Computed values

* Heusler AgAuZn2: DFT (r2SCAN) shear modulus 26.9 GPa, Young modulus 75.3 GPa, Poisson's ratio (μ) 0.40, density ρ 11.7 g/cc, bulk modulus (K) 124 GPa, universal elastic anisotropy index 8.2